{"compound": "Cl2 Cr1 F1", "space_group": "Immm", "method": "r2SCAN+U+rVV10", "energy above hull [meV/atom]": 20, "density [g/cm³]": 3.13}
{"compound": "C16H10N4O4", "space_group": "P-1", "method": "r2SCAN+rVV10", "energy above hull [meV/atom]": 319, "cohesive energy [eV/atom]": 5.33, "density [g/cm³]": 1.49}